Calculated properties

| Compound | Space group | Theory | Remark | Result |
|---|---|---|---|---|
| Ga4Ge2SeS | #82 | SOGGA11-X | - | unit cell volume 373.4 Å³; number of formula units Z 2; volume per atom 23.34 Å³ |
| MgGeSe3 | Pnma | SG4 | - | unit cell volume 422.8 Å³; number of formula units Z 4 |
| Ag2Ga2SSe3 | C2 | r²SCAN | - | unit cell volume (16 atoms) 382.0 Å³ |
| LiCa | #221 | r²SCAN | - | unit cell volume (2 atoms) 64.22 Å³; volume per atom 32.11 Å³ |
| Y3Rh8Ga3 | Pm-3m | r²SCAN | - | unit cell volume (Z = 1) 246.8 Å³ |
| GaInLu | #187 | BEEF-vdW | - | unit cell volume (3 atoms) 67.64 Å³ |
| Pt3TaSe8 | #10 | LDA | - | unit cell volume (12 atoms) 249.2 Å³; volume per atom 20.77 Å³ |
| Li3Te2 | #164 | GGA-PBEsol | - | unit cell volume 112.7 Å³; number of atoms in the cell 5 |
| fcc molybdenum | - | PET-MAD-S 1.6 (machine-learned potential) | - | unit cell volume (4 atoms) 63.85 Å³ |
| Fe5CoO8 | #13 | r2SCAN+U | - | unit cell volume (Z = 2) 298.2 Å³; volume per atom 10.65 Å³ |
| ScLi6K | #166 | PET-OMat-S (machine-learned potential) | - | unit cell volume (hexagonal axes, Z = 3) 664.1 Å³ |
| EuAg7Cd4InSn3Te12S4 | P1 | r2SCAN+rVV10 | - | unit cell volume (32 atoms) 988.8 Å³ |
| MnCoB2 | Pmc21 | r²SCAN | - | unit cell volume 64.20 Å³; number of formula units Z 2; volume per atom 8.025 Å³ |
| BiTl2CsF6 | #146 | GGA-PBEsol | doubtful: two programs disagree under PBEsol | unit cell volume (hexagonal axes) 672.9 Å³; number of atoms in the cell 30; volume per atom 22.43 Å³ |
| orthorhombic CaZrO3 | Pnma | GGA-PBEsol | - | unit cell volume (Z = 4) 255.1 Å³ |
| Li10CdCa | #191 | LDA | - | unit cell volume 238.2 Å³; number of formula units Z 1 |
| Ta4N3 | #139 | GGA-PBEsol | - | unit cell volume 162.2 Å³; number of atoms in the cell 14 |
| AlCu5O3S | #2 | r2SCAN+rVV10 | - | unit cell volume (80 atoms) 972.0 Å³ |
| Ac2CsF7 | #65 | HSE | - | unit cell volume 472.3 Å³; number of atoms in the cell 20 |
| ScBaSi | #129 | r²SCAN | - | unit cell volume 175.0 Å³; number of formula units Z 2; volume per atom 29.17 Å³ |
| HfAgKTe3 | #11 | r2SCAN+rVV10 | - | unit cell volume (12 atoms) 363.5 Å³ |
| InNiCsF6 | #74 | r2SCAN+U | - | unit cell volume (Z = 4) 610.6 Å³; volume per atom 16.96 Å³ |
| Mg2In2O5 | R3m | PBEsol+D3(BJ) | - | unit cell volume (hexagonal axes) 351.1 Å³; number of formula units Z 3; volume per atom 13.01 Å³ |
| Al5In2As5Sb2 | #160 | GGA-PBE | - | unit cell volume (hexagonal axes, Z = 3) 1136 Å³; volume per atom 27.04 Å³ |
| NbSiC | P4/nmm | optB86b-vdW | - | unit cell volume 72.56 Å³; number of formula units Z 2 |
| NpNa4O5 | #87 | GGA-PBE | - | unit cell volume 272.0 Å³; number of formula units Z 2 |
| CsPbClBr2 | P4/mmm | GGA-PBE | - | unit cell volume 415.4 Å³; number of formula units Z 2; volume per atom 41.54 Å³ |
| TlY2RbSe4 | #187 | HSE | - | unit cell volume 239.1 Å³; number of formula units Z 1 |
| In2GaP2Bi | #156 | GGA-PBEsol | - | unit cell volume 163.7 Å³; number of atoms in the cell 6 |
| Cu5Si2 | #123 | r²SCAN | - | unit cell volume (Z = 1) 86.66 Å³ |
| Cu5NiRu2 | #156 | PET-OMat-S (machine-learned potential) | - | unit cell volume (Z = 1) 99.05 Å³ |
| BiNaSSe | #31 | SevenNet-0 (machine-learned potential) | - | unit cell volume (Z = 2) 202.6 Å³ |